Simulation summary

r2SCAN predicts that monoclinic Sr2CaNbO6 (P21/c, No. 14) has a bulk resistivity times mean free path along the axis where the product is largest of 148 ×10⁻¹⁶ Ω m² and a charge-current spin polarization Pj of -100 %.
r2SCAN gives hexagonal La3Rh2CuIn3 (P-62m, No. 189) a bulk resistivity times mean free path along the axis where the product is largest of 34.4 ×10⁻¹⁶ Ω m².
r2SCAN predicts that HfNb5C4 (C2/m) has a bulk resistivity times mean free path along the axis where the product is largest of 32.6 ×10⁻¹⁶ Ω m².
r2SCAN predicts that tetragonal Pd12Sn3As (P4/mmm, No. 123) has a bulk resistivity times mean free path along the axis where the product is largest of 81.7 ×10⁻¹⁶ Ω m².
r2SCAN predicts that tetragonal Sc5Ir4Sn (P4/mmm, No. 123) has a bulk resistivity times mean free path along the axis where the product is largest of 24.5 ×10⁻¹⁶ Ω m².
r2SCAN predicts that tetragonal Li4Ag4Al (I4/mmm, No. 139) has a bulk resistivity times mean free path along the axis where the product is largest of 13.5 ×10⁻¹⁶ Ω m².
r2SCAN+rVV10 predicts that Ba2CuAs3 (Fmmm) has a bulk resistivity times mean free path along the axis where the product is largest of 100 ×10⁻¹⁶ Ω m².
r2SCAN predicts that monoclinic Ca2HfTiAs4 (P2/m, No. 10) has a bulk resistivity times mean free path along the axis where the product is largest of 73.2 ×10⁻¹⁶ Ω m².
r2SCAN gives tetragonal CaNi4Ga4 (P42/nmc, No. 137) a bulk resistivity times mean free path along the axis where the product is largest of 12.6 ×10⁻¹⁶ Ω m².
r2SCAN gives monoclinic K3Y2HfS6 (C2/m, No. 12) a bulk resistivity times mean free path along the axis where the product is largest of 95.2 ×10⁻¹⁶ Ω m².
r2SCAN gives Zr2Ge (Pnma) a bulk resistivity times mean free path along the axis where the product is largest of 31.8 ×10⁻¹⁶ Ω m² and a charge-current spin polarization Pj of 12 %.
r2SCAN gives hexagonal DyRhSn (P-62m, No. 189) a bulk resistivity times mean free path along the axis where the product is largest of 29.0 ×10⁻¹⁶ Ω m².
r2SCAN gives monoclinic MgZnAl3 (P21/m, No. 11) a bulk resistivity times mean free path along the axis where the product is largest of 11.3 ×10⁻¹⁶ Ω m².
r2SCAN gives orthorhombic SrZn5Ga7 (Imm2, No. 44) a bulk resistivity times mean free path along the axis where the product is largest of 13.2 ×10⁻¹⁶ Ω m².
r2SCAN predicts that hexagonal WMoNi2P4 (P-6m2, No. 187) has a bulk resistivity times mean free path along the axis where the product is largest of 21.4 ×10⁻¹⁶ Ω m².
r2SCAN gives hexagonal Y2In (P-62m, No. 189) a bulk resistivity times mean free path along the axis where the product is largest of 116 ×10⁻¹⁶ Ω m² and a charge-current spin polarization Pj of 30 %.
r2SCAN predicts that rhombohedral Rb12Au6O (R-3, No. 148) has a bulk resistivity times mean free path along the axis where the product is largest of 71.3 ×10⁻¹⁶ Ω m².
r2SCAN gives Ti2Ir5ZnB2 (P4/mbm) a bulk resistivity times mean free path along the axis where the product is largest of 227 ×10⁻¹⁶ Ω m².
r2SCAN predicts that monoclinic Nb5C2 (C2/c, No. 15) has a bulk resistivity times mean free path along the axis where the product is largest of 25.2 ×10⁻¹⁶ Ω m².
r2SCAN predicts that tetragonal Ba2Pd3CuGa4 (P-4m2, No. 115) has a bulk resistivity times mean free path along the axis where the product is largest of 30.0 ×10⁻¹⁶ Ω m².
r2SCAN gives tetragonal La2PdZn4Ga3 (P-4m2, No. 115) a bulk resistivity times mean free path along the axis where the product is largest of 19.7 ×10⁻¹⁶ Ω m².
r2SCAN predicts that monoclinic La6Au2N (P21/c, No. 14) has a bulk resistivity times mean free path along the axis where the product is largest of 41.4 ×10⁻¹⁶ Ω m² and a charge-current spin polarization Pj of -7 %.
r2SCAN gives monoclinic YPt2B2 (C2/c, No. 15) a bulk resistivity times mean free path along the axis where the product is largest of 28.7 ×10⁻¹⁶ Ω m².
r2SCAN gives triclinic Fe2VS4 (P-1, No. 2) a bulk resistivity times mean free path along the axis where the product is largest of 62.3 ×10⁻¹⁶ Ω m².